Calculated properties

According to DFT-r2SCAN, BeGeN2 in I-42d, no. 122 has a refractive index for light polarized perpendicular to the c axis of 2.213 and a refractive index nc (E ∥ c) of 2.232.

According to DFT-r2SCAN, Ga2SiS in I-42d has a refractive index for light polarized perpendicular to the c axis of 3.154 and a refractive index nc (E ∥ c) of 3.279.

According to DFT-r2SCAN, Li2BaSiO4 in P63cm has a refractive index for light polarized perpendicular to the c axis of 1.706 and a refractive index nc (E ∥ c) of 1.710.

At the r2SCAN and r2SCAN+rVV10 level, Sr2Ca2SbAsO in I4mm, no. 107 shows a refractive index for light polarized perpendicular to the c axis of 2.697 and a refractive index nc (E ∥ c) of 2.590.

At the r2SCAN and r2SCAN+rVV10 level, Mg4Te3Se in P-4m2 shows a refractive index for light polarized perpendicular to the c axis of 2.197 and a refractive index nc (E ∥ c) of 2.202.

At the DFT-r2SCAN level, Lu2(CN2)3 in R32, no. 155 shows a refractive index for light polarized perpendicular to the c axis of 1.694 and a refractive index nc (E ∥ c) of 2.282.

At the DFT-r2SCAN level, Rb2Ca2Si3O9 in Pc, no. 7 shows a refractive index for light polarized along the b axis of 1.573, an index of refraction (polarization at polar angle 22° from z, azimuth 0° from x) of 1.580 and an index of refraction (polarization at polar angle 68° from z, azimuth 180° from x) of 1.584.